Computed values

BeCl2 [No. 137], temperature: 300
functional: r²SCAN+rVV10
lattice thermal conductivity in r2SCAN with dispersion forces at 300 K in the best direction: 26.8 W/(m K)
mean lattice thermal conductivity with one isotope of each element at 300 K by the Boltzmann equation in r2SCAN: 19.48 W/(m K)
share of the heat-carrying phonons' scattering that is by four-phonon collisions at 300 K by the Boltzmann equation in r2SCAN: 10.0 %
free path beyond which half of the heat is carried at 300 K by the Boltzmann equation in r2SCAN: 25.6 nm
lattice thermal conductivity along a at 300 K by the Boltzmann equation in r2SCAN: 26.83 W/(m K)
lattice thermal conductivity along b at 300 K by the Boltzmann equation in r2SCAN: 26.83 W/(m K)

Al0.75Y0.133Ni0.117 glass
functional: DFT (r2SCAN)
remark: a learned potential made the glass
harmonic heat capacity (100 K): 0.320 J/(g K)
harmonic heat capacity (150 K): 0.446 J/(g K)
harmonic heat capacity (200 K): 0.515 J/(g K)
harmonic heat capacity (250 K): 0.555 J/(g K)
harmonic heat capacity (300 K): 0.579 J/(g K)
harmonic heat capacity (400 K): 0.605 J/(g K)

Zn2BiSb3 [P21/c]
functional: strained cells' stresses (r²SCAN)
longitudinal modulus, as AMSET was given it: 70 GPa

Ga2Au5Cu [No. 55]
functional: DFT (r2SCAN)
mean interband ε2 from 800 to 2500 nm: 51

GaAuZn2Te4 [No. 121]
functional: r²SCAN+rVV10 and r²SCAN
mean longitudinal polar phonon: 22 meV

MgPdAl [Pbcm]
functional: DFT (r2SCAN)
states at the Fermi level: 0.25 per eV per atom

InCu3Ca4 [No. 25]
functional: DFT (r2SCAN)
mean Bader basin volume (Ca): 16.6 Å³
mean Bader basin volume (Cu): 32.3 Å³
mean Bader basin volume (In): 40.8 Å³

Fe2TiO5 [Cmc21]
functional: r²SCAN+U
magnetisation with spins free to turn: 0.00 T
net moment per magnetic atom with spins free to turn: 0.00 μB

W3MoSe6S2 [P3m1]
functional: r²SCAN + spin-orbit coupling
remark: The undoped crystal's own electrons and holes change the coefficient by 10 μV/K or more up to 10¹⁸ per cm³ at 600 K and up to 10¹⁹ at 900 K, and the second set's often at heavier doping and lower temperature too. Those values, of which some even have their sign reversed, hang on the gap, and on giving electrons and holes the same relaxation time. r2SCAN usually makes a gap too narrow. HSE06 gives these bands a gap of 0.78 eV
undoped Seebeck coefficient (a, 300 K): -267 μV/K
undoped Seebeck coefficient (a, 600 K): -147 μV/K
undoped Seebeck coefficient (a, 900 K): -103 μV/K

In8Au3Ba3 [No. 12]
functional: DFT (r2SCAN)
formation energy: -0.5 eV per atom

YScCmSbO7 [No. 74]
functional: DFT (r2SCAN)
field gradient Vzz (Y): -15.0 ×10²¹ V/m²
field gradient's asymmetry (Y): 0.44
field gradient Vzz (Sc): 4.80 ×10²¹ V/m²
field gradient's asymmetry (Sc): 0.45
quadrupole coupling size (Sc): 25.6 MHz
highest NQR line (Sc): 5.36 MHz

Cd2RbCl5 [No. 63]
functional: r²SCAN+rVV10
field gradient Vzz (Rb): -2.62 ×10²¹ V/m²
field gradient's asymmetry (Rb): 0.27
quadrupole coupling size (Rb): 8.45 MHz
highest NQR line (Rb): 4.28 MHz
field gradient Vzz (Cd): 7.58 ×10²¹ V/m²
field gradient's asymmetry (Cd): 0.36